Simulation summary

NiPtSi<sub>2</sub> (#11), N in an interstitial position (N<sub>i</sub>) by r²SCAN => E<sub>b</sub> of one added N atom -0.99 eV, lattice volume expansion due to a single nitrogen interstitial 7.7 Å³, M<sub>tot</sub>(host cell + one N atom) − M<sub>tot</sub>(host cell) 0.00 Bohr magnetons